Sr$_2$Ca$_2$Bi$_2$S (space group I4/mmm, no. 139) by r2SCAN + SOC (remark: The undoped crystal's own electrons and holes change the coefficient by 10 μV/K or more up to 10¹⁸ per cm³ at 900 K, and the second set's often at heavier doping and lower temperature too. Those values hang on the gap, and on giving electrons and holes the same relaxation time. r2SCAN usually makes a gap too narrow) -> a-axis electrical conductivity per relaxation time σ/τ of the undoped material at room temperature 2.6e-06 ×10¹⁸ per Ω m s, a-axis electrical conductivity per relaxation time σ/τ of the undoped material at 600 K 0.0048 ×10¹⁸ per Ω m s, a-axis electrical conductivity per relaxation time σ/τ of the undoped material at 900 K 0.081 ×10¹⁸ per Ω m s, intrinsic electrical conductivity in the c direction divided by the relaxation time at room temperature 2.8e-06 ×10¹⁸ per Ω m s, intrinsic electrical conductivity in the c direction divided by the relaxation time at 600 K 0.0038 ×10¹⁸ per Ω m s, intrinsic electrical conductivity in the c direction divided by the relaxation time at 900 K 0.053 ×10¹⁸ per Ω m s
chalcopyrite BeGeAs$_2$ by HSE06 + SOC -> intrinsic σ/τ at 600 K 4.2e-05 ×10¹⁸ per Ω m s, intrinsic σ/τ at 900 K 0.0041 ×10¹⁸ per Ω m s